{"formula": "HgZnTe2", "sg": "No. 186", "xc": "PET-MAD-S 1.6 (machine-learned potential)", "unit cell volume [Å³]": 255.3, "number of formula units Z": 2, "volume per atom [Å³]": 31.91}
{"formula": "InAlP2", "sg": "No. 160", "xc": "DFT (LDA)", "volume of the conventional unit cell (hexagonal axes) [Å³]": 535.5, "number of formula units Z": 6}